Simulation summary

Compound & Space group & System & Functional & Remark & Result \\
\hline
SrCeI4 & C2/c & Lu_Sr, 1 out of 4 & PBEsol+SOC & - & DOS near EF (about ±0.4 eV) 1.321 states/eV per atom; total spin moment per cell 5.42 μ_B; maximum site-projected spin moment 1.132 μ_B; magnitude of the largest atomic orbital magnetic moment 1.000 μ_B \\
Y2PdCu3 & Fmmm & - & r²SCAN & - & plasma frequency ωp 4.68 eV; Fermi-surface rms average of vF 4.90 ×10⁵ m/s; ρ0 × λ 12.3 ×10⁻¹⁶ Ω m²; lowest free-carrier plasma energy 3.96 eV; Drude plasma energy (maximum over directions) 5.08 eV; best-axis ρλ 11.0 ×10⁻¹⁶ Ω m² \\
PbHg4S5 & I4/mmm & at 2 GPa & r²SCAN & - & a 3.969 angstrom; unit cell dimension c 27.44 angstrom; calculated density 8.990 g/cm³; mean nearest-neighbour (NN) spacing 2.702 angstrom; minimum first-shell distance around S 2.664 angstrom; longest center-to-vertex distance in the S coordination polyhedron 2.841 angstrom \\
CsTlNiBr4 & P2_1/m & - & r²SCAN+U+rVV10 & - & electron density-of-states effective mass 15 m_e; effective conduction band density of states (300 K) 1.5e+21 cm⁻³; energy of the next same-spin conduction band above the lowest conduction band 0.01 eV; hole effective mass 1.4 m_e; density of states effective mass of holes 1.6 m_e; VB effective density of states at 300 K 5e+19 cm⁻³ \\
SrCoCmSbO6 & Cm & - & r²SCAN+U & - & E_hull 8 meV/atom; calculated density 8.03 g/cm³; total magnetization 0.00 μB per formula unit; formation enthalpy with spin-orbit coupling -2.473 eV/atom \\
LaAuGa6 & P4/mmm & at 10 gigapascals & r²SCAN & - & lowest optical phonon frequency at Γ (imaginary shown as negative) 49.93 1/cm \\
Mg5Co & C2/m & - & r²SCAN & - & largest sphere-integrated spin magnetisation 1.70 μ_B \\
La4MgZn2 & R-3m & - & r²SCAN & - & interband part of Im ε(ω) at a photon energy of 3 eV 8.5; interband part of Im ε(ω) at a photon energy of 5 eV 4.5 \\
WCo5Ga4 & P4/mmm & - & r²SCAN & - & μ_0M_s 0.006 T; Fermi-level spin polarization 6 % \\
Cd3Mg3S2Te4 & Pm & - & LDA & doubtful: it includes the strain energy of another functional's geometry & ΔEf -0.68 eV/atom \\
SrPdGa & P2_1/c & - & r²SCAN & - & colour parameter L* 80; redness (a*) 3; b* value 6; colour coordinate C* (CIELAB) 7 \\
CaMg & Pm-3m & - & r²SCAN & - & 3d-projected local density of states at the Fermi level per eV per calcium atom 0.84 \\
hcp Ti & - & - & AM05 & - & DOS near EF (about ±0.2 eV) 1.137 states/eV per atom; mean Fermi speed 2.676 10⁵ m/s \\
Ca2IrTaO6 & P2_1/c & - & PBEsol & - & ΔEf -2.50 eV/atom \\
HfTiNbGa & Cmm2 & - & BEEF-vdW & - & DOS near EF (about ±0.4 eV) 1.083 states/eV per atom \\
Cu2Al2Te3Se & C2 & electrons & r²SCAN+SOC & - & max. power factor/τ (T = 300 K) 10 ×10¹⁰ W/(m K² s); max. power factor/τ (T = 600 K) 36 ×10¹⁰ W/(m K² s); max. power factor/τ (T = 900 K) 65 ×10¹⁰ W/(m K² s) \\